Computed values

Q: What does LDA give for zincblende HgSe?
A: The unit-cell volume is 225.5 Å³ and the number of atoms in the cell is 8.

Q: What does HSE06+D3 give for trigonal In2SrSbAs in P-3m1?
A: The unit-cell volume (10 atoms) is 295.3 Å³ and the volume per atom is 29.53 Å³.

Task: estimate the WC result for InSbPAs in Pmm2.
Answer: unit-cell volume (Z = 1) 92.28 Å³

Q: What does r²SCAN give for Rb2NaInI4 in P2/m?
A: The unit-cell volume is 355.5 Å³ and the number of atoms in the cell is 8.

Q: What does BEEF-vdW give for rhombohedral CoLa2Ba in R3m?
A: The unit-cell volume (hexagonal axes) is 448.4 Å³ and the number of formula units Z is 3.

Q: What does LDA give for ScRhCuZn in F-43m?
A: The unit-cell volume (16 atoms) is 224.1 Å³ and the volume per atom is 14.01 Å³.

Q: What does r²SCAN give for RbLiS2O7 in P-1?
A: The unit-cell volume is 308.2 Å³, the number of atoms in the cell is 22 and the volume per atom is 14.01 Å³.

Task: estimate the GGA-PBE result for trigonal Ti3Sr2BaO9 in P-3m1.
Answer: unit-cell volume 187.0 Å³ and number of formula units Z 1

Q: What does r2SCAN+rVV10 give for hexagonal Pb2PoS in P6_3/mmc?
A: The unit-cell volume (Z = 2) is 250.5 Å³.

Task: estimate the WC result for orthorhombic Na5RbAs2 in Immm.
Answer: unit-cell volume 507.9 Å³, number of atoms in the cell 16 and volume per atom 31.74 Å³

Task: estimate the r2SCAN+rVV10 result for Rh2ZrTe3 in P21/m.
Answer: unit-cell volume 295.8 Å³, number of atoms in the cell 12 and volume per atom 24.65 Å³

Q: What does GGA-PBEsol give for trigonal CdCa2BaSi2O8 in P-3m1?
A: The unit-cell volume (Z = 1) is 188.7 Å³.

Task: estimate the r2SCAN+D3(BJ)-ATM result for hexagonal YFrO2 in P6_3/mmc.
Answer: unit-cell volume 152.7 Å³ and number of atoms in the cell 8

Task: estimate the r²SCAN result for orthorhombic MgNaH3 in Pnma.
Answer: unit-cell volume (Z = 4) 219.4 Å³

Task: estimate the GGA-PBE result for orthorhombic AlMg3BS6 in Pmn2_1.
Answer: unit-cell volume 435.9 Å³, number of atoms in the cell 22 and volume per atom 19.81 Å³

Q: What does MACE-MPA-0 (machine-learned potential) give for K2ZnZrO4 in F-43m?
A: The unit-cell volume (32 atoms) is 728.9 Å³ and the volume per atom is 22.78 Å³.

Task: estimate the r²SCAN result for monoclinic ZnPb3STe2Se in Pm.
Answer: unit-cell volume 249.5 Å³ and number of atoms in the cell 8

Task: estimate the r²SCAN result for trigonal ZnHg2Tl3F9 in P-3m1.
Answer: unit-cell volume 251.1 Å³ and number of atoms in the cell 15

Q: What does GGA-PBEsol give for Sn4Cd3HgS8 in P-3m1?
A: The unit-cell volume is 380.2 Å³ and the number of atoms in the cell is 16.

Q: What does MACE-MPA-0 (machine-learned potential) give for baddeleyite-type NbNO in P21/c?
A: The unit-cell volume is 133.7 Å³, the number of atoms in the cell is 12 and the volume per atom is 11.14 Å³.

Task: estimate the r2SCAN+rVV10 result for orthorhombic Hf2KSe4 in Pnma.
Answer: unit-cell volume 678.4 Å³ and number of formula units Z 4

Q: What does MACE-MPA-0 (machine-learned potential) give for tetragonal AlGa2InSb4 in I-4?
A: The unit-cell volume (16 atoms) is 500.4 Å³.

Q: What does PET-OMat-S (machine-learned potential) give for Nb6CdIn in Pm-3?
A: The unit-cell volume (8 atoms) is 151.4 Å³.

Task: estimate the r²SCAN result for orthorhombic VW2B4 in Immm.
Answer: unit-cell volume 129.9 Å³, number of atoms in the cell 14 and volume per atom 9.278 Å³